Computed values

formula, space group, functional, remark, E_f [eV per atom]
IrAlBiO6, "P-31c, #163", r2SCAN, -, -1.60
WLiF5, "P4/n, #85", r2SCAN+U, -, -2.85
Co2CrGa, Fm-3m, PBE, -, -0.10
ZnRhH, "P4/mmm, #123", r2SCAN, -, -0.20
Mo3BaSb3, "P63/m, #176", r2SCAN, -, -0.37
W3Ta, "P4/mmm, #123", PBE, doubtful: it includes the strain energy of another functional's geometry, -0.08
NiCa, "Pm-3m, #221", r2SCAN, -, 0.12
Hf2CN, "R-3m, #166", PBE, doubtful: it includes the strain energy of another functional's geometry, -1.42
Sc4H7, "P-43m, #215", r2SCAN, -, -0.70
OsCaO3, "I4/mcm, #140", PBE, -, -1.69
CuBiAsCl, P3m1, LDA, -, -0.25
HfIn3Sc3MgO12, "C2, #5", rSCAN, doubtful: it includes the strain energy of another functional's geometry, -2.78